Computed values

r²SCAN predicts that Pt₂Sc in Pnma, No. 62 has a plasma frequency of 3.57 eV, an rms band velocity at the Fermi level of 4.84 ×10⁵ m/s, a ρ·λ of 19.5 ×10⁻¹⁶ Ω m², a lowest free-carrier plasma energy of 3.35 eV, a maximum plasma frequency of 3.70 eV and a resistivity × MFP along the best axis of 18.3 ×10⁻¹⁶ Ω m².

r²SCAN predicts that Zn₂Pd₈Fe in Immm, No. 71 has a plasma frequency of 3.82 eV, an rms band velocity at the Fermi level of 4.02 ×10⁵ m/s, a ρ·λ of 15.9 ×10⁻¹⁶ Ω m², a lowest free-carrier plasma energy of 3.65 eV, a maximum plasma frequency of 4.07 eV and a resistivity × MFP along the best axis of 14.5 ×10⁻¹⁶ Ω m².

r²SCAN gives Nb₂HfC₃ in Immm, No. 71 a plasma frequency of 6.08 eV, an rms band velocity at the Fermi level of 7.61 ×10⁵ m/s, a ρ·λ of 10.4 ×10⁻¹⁶ Ω m², a lowest free-carrier plasma energy of 5.34 eV, a maximum plasma frequency of 6.64 eV and a resistivity × MFP along the best axis of 8.82 ×10⁻¹⁶ Ω m².

r²SCAN gives Rh₂Mg₅Ca in Immm, No. 71 a plasma frequency of 4.37 eV, an rms band velocity at the Fermi level of 6.14 ×10⁵ m/s, a ρ·λ of 17.3 ×10⁻¹⁶ Ω m², a lowest free-carrier plasma energy of 4.02 eV, a maximum plasma frequency of 4.61 eV and a resistivity × MFP along the best axis of 15.7 ×10⁻¹⁶ Ω m².

r²SCAN gives CuP₄ in P2₁/c, No. 14 a plasma frequency of 3.00 eV, an rms band velocity at the Fermi level of 4.35 ×10⁵ m/s, a ρ·λ of 25.8 ×10⁻¹⁶ Ω m², a lowest free-carrier plasma energy of 2.76 eV, a maximum plasma frequency of 3.26 eV and a resistivity × MFP along the best axis of 22.7 ×10⁻¹⁶ Ω m².

r²SCAN gives ordered Sc₃AsSe₁.₅S₀.₅ in C2/m, No. 12 a plasma frequency of 3.37 eV, an rms band velocity at the Fermi level of 4.55 ×10⁵ m/s, a ρ·λ of 21.0 ×10⁻¹⁶ Ω m², a lowest free-carrier plasma energy of 2.83 eV, a maximum plasma frequency of 3.91 eV and a resistivity × MFP along the best axis of 16.2 ×10⁻¹⁶ Ω m².

r²SCAN predicts that Ga₃Ag₂Sc₃ in Cmcm, No. 63 has a plasma frequency of 3.10 eV, an rms band velocity at the Fermi level of 3.52 ×10⁵ m/s, a ρ·λ of 19.8 ×10⁻¹⁶ Ω m², a lowest free-carrier plasma energy of 3.02 eV, a maximum plasma frequency of 3.14 eV and a resistivity × MFP along the best axis of 17.9 ×10⁻¹⁶ Ω m².

r²SCAN predicts that CrN in P63/mmc has a plasma frequency of 0.85 eV, an rms band velocity at the Fermi level of 1.47 ×10⁵ m/s, a ρ·λ of 113 ×10⁻¹⁶ Ω m², a lowest free-carrier plasma energy of 0.48 eV, a maximum plasma frequency of 1.30 eV and a resistivity × MFP along the best axis of 53.3 ×10⁻¹⁶ Ω m².

r2SCAN+rVV10 gives PdIrTe6 in R-3 a plasma frequency of 3.69 eV, an rms band velocity at the Fermi level of 5.21 ×10⁵ m/s, a ρ·λ of 20.1 ×10⁻¹⁶ Ω m², a lowest free-carrier plasma energy of 3.20 eV, a maximum plasma frequency of 4.53 eV and a resistivity × MFP along the best axis of 14.1 ×10⁻¹⁶ Ω m².

r²SCAN gives Co₃NiSe₄ in P4̄3m, No. 215 a plasma frequency of 0.79 eV, an rms band velocity at the Fermi level of 1.28 ×10⁵ m/s and a ρ·λ of 105 ×10⁻¹⁶ Ω m².

r²SCAN predicts that BiPdBa₄ in C2/c, No. 15 has a plasma frequency of 1.35 eV, an rms band velocity at the Fermi level of 2.26 ×10⁵ m/s, a ρ·λ of 65.3 ×10⁻¹⁶ Ω m², a lowest free-carrier plasma energy of 1.09 eV, a maximum plasma frequency of 1.50 eV and a resistivity × MFP along the best axis of 52.7 ×10⁻¹⁶ Ω m².

r²SCAN gives PtTa₂C in R3̄m, No. 166 a plasma frequency of 5.39 eV, an rms band velocity at the Fermi level of 4.99 ×10⁵ m/s, a ρ·λ of 9.58 ×10⁻¹⁶ Ω m², a lowest free-carrier plasma energy of 3.16 eV, a maximum plasma frequency of 6.21 eV and a resistivity × MFP along the best axis of 7.31 ×10⁻¹⁶ Ω m².

r²SCAN predicts that AgPd₆Zr in P4/mmm, No. 123 has a plasma frequency of 4.55 eV, an rms band velocity at the Fermi level of 3.93 ×10⁵ m/s, a ρ·λ of 11.3 ×10⁻¹⁶ Ω m², a lowest free-carrier plasma energy of 3.80 eV, a maximum plasma frequency of 4.89 eV and a resistivity × MFP along the best axis of 10.3 ×10⁻¹⁶ Ω m².

r²SCAN predicts that Ga₂Rh₃Ti in Cmmm, No. 65 has a plasma frequency of 4.00 eV, an rms band velocity at the Fermi level of 4.48 ×10⁵ m/s, a ρ·λ of 14.5 ×10⁻¹⁶ Ω m², a lowest free-carrier plasma energy of 2.43 eV, a maximum plasma frequency of 5.85 eV and a resistivity × MFP along the best axis of 6.91 ×10⁻¹⁶ Ω m².

r²SCAN predicts that PtFeNb₂ in P4/mmm, No. 123 has a plasma frequency of 5.17 eV, an rms band velocity at the Fermi level of 4.93 ×10⁵ m/s, a ρ·λ of 9.69 ×10⁻¹⁶ Ω m², a lowest free-carrier plasma energy of 4.38 eV, a maximum plasma frequency of 5.52 eV and a resistivity × MFP along the best axis of 8.40 ×10⁻¹⁶ Ω m².

r²SCAN predicts that Pt₂Zn₂O₇ in Fd3̄m, No. 227 has a plasma frequency of 1.94 eV, an rms band velocity at the Fermi level of 1.63 ×10⁵ m/s, a ρ·λ of 22.7 ×10⁻¹⁶ Ω m² and a degree of transport spin polarisation of -61 %.

r²SCAN predicts that BaAgCd2 in Cmcm has a plasma frequency of 3.90 eV, an rms band velocity at the Fermi level of 6.21 ×10⁵ m/s, a ρ·λ of 22.0 ×10⁻¹⁶ Ω m², a lowest free-carrier plasma energy of 2.70 eV, a maximum plasma frequency of 4.42 eV and a resistivity × MFP along the best axis of 15.9 ×10⁻¹⁶ Ω m².

r²SCAN gives TlPdTb in P6̄2m, No. 189 a plasma frequency of 3.50 eV, an rms band velocity at the Fermi level of 3.55 ×10⁵ m/s, a ρ·λ of 18.3 ×10⁻¹⁶ Ω m², a lowest free-carrier plasma energy of 2.69 eV, a maximum plasma frequency of 4.73 eV and a resistivity × MFP along the best axis of 9.83 ×10⁻¹⁶ Ω m².

r²SCAN gives Ir2MnGa in P4/mmm a plasma frequency of 2.92 eV, an rms band velocity at the Fermi level of 3.42 ×10⁵ m/s, a ρ·λ of 21.8 ×10⁻¹⁶ Ω m², a lowest free-carrier plasma energy of 2.43 eV, a maximum plasma frequency of 3.71 eV and a resistivity × MFP along the best axis of 13.3 ×10⁻¹⁶ Ω m².

r²SCAN gives Pd₂Y₆Si in P6̄2m, No. 189 a plasma frequency of 1.32 eV, an rms band velocity at the Fermi level of 1.91 ×10⁵ m/s, a ρ·λ of 58.5 ×10⁻¹⁶ Ω m², a lowest free-carrier plasma energy of 1.28 eV, a maximum plasma frequency of 1.41 eV and a resistivity × MFP along the best axis of 46.3 ×10⁻¹⁶ Ω m².

r²SCAN gives Zn₇Ag₅ in C2/m, No. 12 a plasma frequency of 7.66 eV, an rms band velocity at the Fermi level of 11.6 ×10⁵ m/s, a ρ·λ of 10.2 ×10⁻¹⁶ Ω m², a lowest free-carrier plasma energy of 7.49 eV, a maximum plasma frequency of 7.85 eV and a resistivity × MFP along the best axis of 9.24 ×10⁻¹⁶ Ω m².

r²SCAN predicts that Ag5In4 in P-1 has a plasma frequency of 7.37 eV, an rms band velocity at the Fermi level of 11.3 ×10⁵ m/s, a ρ·λ of 10.8 ×10⁻¹⁶ Ω m², a lowest free-carrier plasma energy of 6.41 eV, a maximum plasma frequency of 8.02 eV and a resistivity × MFP along the best axis of 9.18 ×10⁻¹⁶ Ω m².

r²SCAN gives In₄ScLa₃ in P4/mmm, No. 123 a plasma frequency of 2.87 eV, an rms band velocity at the Fermi level of 3.97 ×10⁵ m/s, a ρ·λ of 29.2 ×10⁻¹⁶ Ω m², a lowest free-carrier plasma energy of 1.89 eV, a maximum plasma frequency of 3.25 eV and a resistivity × MFP along the best axis of 22.7 ×10⁻¹⁶ Ω m².

r²SCAN predicts that MgLaN₃ in P1̄, No. 2 has a plasma frequency of 2.56 eV, an rms band velocity at the Fermi level of 4.27 ×10⁵ m/s, a ρ·λ of 34.2 ×10⁻¹⁶ Ω m², a lowest free-carrier plasma energy of 0.66 eV, a maximum plasma frequency of 4.29 eV and a resistivity × MFP along the best axis of 12.6 ×10⁻¹⁶ Ω m².

r2SCAN+rVV10 gives La₄SeBr₅ in C2/m, No. 12 a plasma frequency of 1.71 eV, an rms band velocity at the Fermi level of 3.80 ×10⁵ m/s, a ρ·λ of 83.2 ×10⁻¹⁶ Ω m², a lowest free-carrier plasma energy of 0.56 eV, a maximum plasma frequency of 2.78 eV and a resistivity × MFP along the best axis of 39.1 ×10⁻¹⁶ Ω m².

r²SCAN predicts that Cu3Sn4 in R-3m has a plasma frequency of 7.32 eV, an rms band velocity at the Fermi level of 11.1 ×10⁵ m/s, a ρ·λ of 10.7 ×10⁻¹⁶ Ω m², a lowest free-carrier plasma energy of 6.99 eV, a maximum plasma frequency of 7.48 eV and a resistivity × MFP along the best axis of 10.2 ×10⁻¹⁶ Ω m².

r²SCAN gives CuCr4SnSe8 in F-43m a plasma frequency of 1.74 eV, an rms band velocity at the Fermi level of 2.88 ×10⁵ m/s, a ρ·λ of 57.9 ×10⁻¹⁶ Ω m² and a degree of transport spin polarisation of -39 %.

r²SCAN gives AlAu₂Sc₂ in P4/mbm, No. 127 a plasma frequency of 4.17 eV, an rms band velocity at the Fermi level of 4.54 ×10⁵ m/s, a ρ·λ of 13.9 ×10⁻¹⁶ Ω m², a lowest free-carrier plasma energy of 3.16 eV, a maximum plasma frequency of 5.66 eV and a resistivity × MFP along the best axis of 8.22 ×10⁻¹⁶ Ω m².

r²SCAN predicts that V₄P₃ in C2/m, No. 12 has a plasma frequency of 1.80 eV, an rms band velocity at the Fermi level of 1.78 ×10⁵ m/s, a ρ·λ of 29.2 ×10⁻¹⁶ Ω m², a lowest free-carrier plasma energy of 1.61 eV, a maximum plasma frequency of 2.07 eV and a resistivity × MFP along the best axis of 24.5 ×10⁻¹⁶ Ω m².

r2SCAN+rVV10 gives Pd₂Ba₂As in C2/m, No. 12 a plasma frequency of 1.98 eV, an rms band velocity at the Fermi level of 3.14 ×10⁵ m/s, a ρ·λ of 42.8 ×10⁻¹⁶ Ω m², a lowest free-carrier plasma energy of 0.82 eV, a maximum plasma frequency of 2.63 eV and a resistivity × MFP along the best axis of 27.0 ×10⁻¹⁶ Ω m².

r²SCAN gives BaCu6Si2 in P4/mmm a plasma frequency of 5.00 eV, an rms band velocity at the Fermi level of 6.67 ×10⁵ m/s, a ρ·λ of 13.6 ×10⁻¹⁶ Ω m², a lowest free-carrier plasma energy of 3.09 eV, a maximum plasma frequency of 5.72 eV and a resistivity × MFP along the best axis of 10.4 ×10⁻¹⁶ Ω m².

r²SCAN gives La2FeCuN in P4/mmm a plasma frequency of 3.12 eV, an rms band velocity at the Fermi level of 3.22 ×10⁵ m/s, a ρ·λ of 18.2 ×10⁻¹⁶ Ω m², a lowest free-carrier plasma energy of 3.11 eV, a maximum plasma frequency of 3.13 eV and a resistivity × MFP along the best axis of 17.2 ×10⁻¹⁶ Ω m².